compound, space group, functional, result
AlGaBi2O8, "Immm, #71", r2SCAN, cell volume V 275.9 Å³; number of atoms in the cell 24; volume per atom 11.50 Å³
Ba4Sb2Te, "I-42d, #122", r2SCAN+rVV10, volume of the conventional unit cell (28 atoms) 1139 Å³
YLu5Ru4In2, "I4/mmm, #139", PET-MAD-S 1.6 (machine-learned potential), cell volume V 489.4 Å³; number of atoms in the cell 24
Cs2RbKH4, "Cmmm, #65", AM05, conventional cell volume (16 atoms) 471.3 Å³
NiCuIn, Imma, r2SCAN, conventional cell volume (Z = 4) 196.9 Å³; volume per atom 16.41 Å³
BaAlH5, Pmn21, r2SCAN, cell volume (Z = 2) 196.6 Å³
In3Al2GaP5Bi, Cm, HSEsol, cell volume V (Z = 2) 578.4 Å³; volume per atom 24.10 Å³
W4Ti3, "R3m, #160", r2SCAN, unit-cell volume (hexagonal axes) 335.9 Å³; number of formula units Z 3; volume per atom 16.00 Å³
Ir2SnGe, "Pmmn, #59", r2SCAN, cell volume V (8 atoms) 140.2 Å³
YCr2Si2C, "P4/mmm, #123", PBEsol, unit cell volume (6 atoms) 79.62 Å³
Rh3Zn, "C2/m, #12", r2SCAN, unit cell volume (8 atoms) 109.0 Å³
Ca2Lu3GaSi2O12, I41/acd, r2SCAN, cell volume 1958 Å³; number of formula units Z 8